Computed values

## LaCoNiAs$_{2}$ (I$\bar{4}$m2), (100)-oriented surface, t$_{film}$ = 6.1 Å
PBEsol+DMFT results
Sommerfeld coefficient γ: 10.840 mJ/(mol K²)

## Zr$_{2}$VAl$_{3}$ (R$\bar{3}$m)
PBEsol+DMFT results
Sommerfeld coefficient γ: 25.080 mJ/(mol K²)

## CaRu$_{2}$S$_{5}$O (Cm), under uniaxial strain of -1% in the [100] direction
PBEsol+DMFT results
Sommerfeld coefficient γ: 10.476 mJ/(mol K²)

## Nb$_{2}$CrB$_{6}$ (P6/mmm), in the unit cell of V$_{2}$CrB$_{6}$
PBEsol+DMFT results
Sommerfeld coefficient γ: 13.203 mJ/(mol K²)

## palladium(II) hexafluoropalladate(IV) (PdF3) (P321)
PBEsol+DMFT results
Sommerfeld coefficient γ: 16.560 mJ/(mol K²)

## Hf$_{3}$Ru$_{2}$Ga (P4/mmm)
PBEsol+DMFT results
Sommerfeld coefficient γ: 8.502 mJ/(mol K²)

## Zr$_{4}$Pt$_{2}$NiPd (Pm), (001)-plane biaxial strain: +0.8%
PBEsol+DMFT results
Sommerfeld coefficient γ: 14.520 mJ/(mol K²)

## BaPbTiNbO$_{6}$ (I4/mmm), under 1.5 GPa
PBEsol+DMFT results
Sommerfeld coefficient γ: 8.25 mJ/(mol K²)

## WNb3CN2 (#44)
PBEsol+DMFT results
Sommerfeld coefficient γ: 6.447 mJ/(mol K²)

## Co$_{3}$Pt$_{4}$Cu$_{5}$ (P3m1), under uniaxial strain of -1.5% in the [11$\bar{2}$0] direction
PBEsol+DMFT results
Sommerfeld coefficient γ: 117.91 mJ/(mol K²)

## FeCo$_{2}$B (Pnma), (100)-plane biaxial strain: -1%
PBEsol+DMFT results
Sommerfeld coefficient γ: 49.24 mJ/(mol K²)

## Pd$_{3}$AlGa$_{2}$O$_{6}$ (C2/m)
PBEsol+DMFT results
Sommerfeld coefficient γ: 4.44 mJ/(mol K²)

## Nb$_{2}$TaMo (Cmm2)
PBEsol+DMFT results
Sommerfeld coefficient γ: 10.032 mJ/(mol K²)

## Ta$_{2}$NbW$_{3}$ (P4/mmm)
PBEsol+DMFT results
Sommerfeld coefficient γ: 10.734 mJ/(mol K²)

## RhCu$_{3}$ (I4/mmm), (100)-oriented surface, t$_{film}$ = 3.7 Å
PBEsol+DMFT results
Sommerfeld coefficient γ: 7.660 mJ/(mol K²)

## V$_{3}$Hf$_{3}$GeSi$_{2}$ (P$\bar{6}$2m)
PBEsol+DMFT results
Sommerfeld coefficient γ: 14.940 mJ/(mol K²)